First-principles data

[MS-B86bl] Ti2AlN in P63/mmc, +1% biaxial strain parallel to (0001): volume per atom = 13 A^3/atom
[r2SCAN+rVV10] antifluorite K2Se in Fm-3m: square root of the per-axis mean-square displacement (MSD) of K at 0 K = 0.066 angstrom, square root of the per-axis mean-square displacement (MSD) of Se at 0 K = 0.052 angstrom